DFT results

## Hf$_4$Pt$_2$In$_5$ (P2/m, no. 10)
GGA-PBEsol results
cell volume V: 225.8 Å³
number of formula units Z: 1

## L11 PtAg (R-3m)
r²SCAN results
conventional cell volume (hexagonal axes): 96.12 Å³
number of formula units Z: 3
volume per atom: 16.02 Å³

## ordered MgTe$_{0.75}$Se$_{0.25}$ (Pm-3m, no. 221)
r²SCAN results
conventional cell volume: 199.6 Å³
number of atoms in the cell: 8

## Co$_4$Pt$_5$In (P4/mmm, no. 123)
GGA-PBEsol results
volume of the conventional unit cell (10 atoms): 137.9 Å³

## ordered Hg$_{0.6}$Cd$_{0.4}$S (R3m, no. 160)
MACE-MPA-0+D3(BJ) (machine-learned potential) results
volume of the conventional unit cell (hexagonal axes): 773.8 Å³
number of atoms in the cell: 30
volume per atom: 25.79 Å³

## PtPdTe$_4$ (C2/m, no. 12)
PET-MAD-S 1.6 (machine-learned potential) results
unit cell volume (Z = 2): 310.2 Å³

## LaAlBr$_6$ (Fm-3m, no. 225)
GGA-PBEsol results
unit-cell volume (32 atoms): 1240 Å³

## HgMnTe$_2$ (R3m, no. 160)
GGA-PBEsol results
remark: not the ground state
cell volume V (hexagonal axes): 390.8 Å³
number of atoms in the cell: 12

## zinc-blende germanium carbide (F-43m, no. 216)
GGA-PBEsol results
unit cell volume (8 atoms): 95.50 Å³
volume per atom: 11.94 Å³

## CuHFCl (R3m, no. 160)
SevenNet-l3i5+D3(BJ) (machine-learned potential) results
volume of the conventional unit cell (hexagonal axes): 214.7 Å³
number of atoms in the cell: 12

## C$_4$H$_6$N$_2$Te$_3$ (P2$_1$/c, no. 14)
rVV10 results
cell volume: 1866 Å³
number of formula units Z: 8

## ScGe$_2$InTe$_5$ (P3m1, no. 156)
rVV10 results
unit cell volume: 272.8 Å³
number of atoms in the cell: 9

## SrTi3O4 (Cmcm)
r²SCAN+U results
volume of the conventional unit cell (Z = 4): 432.0 Å³

## W$_3$Ni (Pm-3m, no. 221)
revPBE results
unit-cell volume (4 atoms): 60.48 Å³
volume per atom: 15.12 Å³

## MoNbS$_2$Se$_2$ (Amm2, no. 38)
rVV10 results
unit cell volume: 248.0 Å³
number of atoms in the cell: 12
volume per atom: 20.67 Å³

## TaMoS$_4$ (Pmma, no. 51)
r²SCAN results
unit cell volume (Z = 2): 235.6 Å³

## Ba$_3$B$_2$Se$_6$ (R-3c, no. 167)
r²SCAN+rVV10 results
volume of the conventional unit cell (hexagonal axes): 1948 Å³
number of formula units Z: 6
volume per atom: 29.51 Å³

## RuIr (P-3m1, no. 164)
MACE-MPA-0 (machine-learned potential) results
unit cell volume (4 atoms): 56.53 Å³

## Mn$_2$ZnGaGe$_2$ (Cmcm, no. 63)
MACE-MPA-0 (machine-learned potential) results
unit cell volume (24 atoms): 358.9 Å³

## NbIrZn (P-62m, no. 189)
r²SCAN results
unit cell volume: 137.1 Å³
number of formula units Z: 3

## AlBAs$_2$ (Pmn2$_1$, no. 31)
GGA-PBEsol results
unit-cell volume (8 atoms): 142.1 Å³
volume per atom: 17.77 Å³

## CeNiRhAs$_2$ (P4/nmm, no. 129)
r²SCAN results
unit-cell volume (10 atoms): 172.5 Å³

## Sc2HfNbGe2 (P-4m2)
LAK results
unit cell volume (Z = 1): 122.5 Å³
volume per atom: 20.41 Å³

## Ag7HgMnGa7O8S8 (P1)
r²SCANh results
unit cell volume: 610.6 Å³
number of atoms in the cell: 32
volume per atom: 19.08 Å³

## FeCu$_2$Ga (P4/mmm, no. 123)
PET-OMat-S (machine-learned potential) results
conventional cell volume: 49.08 Å³
number of formula units Z: 1
volume per atom: 12.27 Å³

## InGaN2 (Pmc21)
GFN1-xTB (tight binding) results
unit-cell volume: 119.0 Å³
number of formula units Z: 2
volume per atom: 14.87 Å³

## MnCuSb (F-43m)
CHGNet 0.3.0 (machine-learned potential) results
remark: not the ground state
conventional cell volume (Z = 4): 223.5 Å³

## MgHgPO$_4$ (C2/c, no. 15)
r²SCAN+rVV10 results
volume of the conventional unit cell (Z = 8): 738.1 Å³

## CsK4CuBi2 (R-3m)
GGA-PBEsol results
volume of the conventional unit cell (hexagonal axes, Z = 3): 913.6 Å³

## Sn$_2$Ta$_2$O$_9$ (C2/c, no. 15)
r²SCAN results
unit cell volume: 625.6 Å³
number of formula units Z: 4

## NaAgCuAuS$_2$ (P2/m, no. 10)
r²SCAN results
conventional cell volume (Z = 2): 238.1 Å³
volume per atom: 19.84 Å³

## ordered In$_{0.6}$Al$_{0.2}$Ga$_{0.2}$As$_{0.2}$Sb$_{0.8}$ (Cm, no. 8)
GGA-PBE results
unit cell volume (20 atoms): 645.8 Å³
volume per atom: 32.29 Å³